First-principles data

Compound  Space group  Functional  Remark  Result
WV3S2Se6  P3m1  HSE06  another spin order may be lower  net magnetic moment 3.00 μB/formula unit
monoclinic Ba3Tl4Pb7  C2/m  r2SCAN  -  net magnetic moment 0.00 μB per formula unit
TaVO5  Pnma  HSE06  -  total spin moment 0.00 μB per formula unit
orthorhombic Mn2VCo6Ge3  Immm  r2SCAN+rVV10  another spin order may be lower  net magnetic moment 13.00 μB/formula unit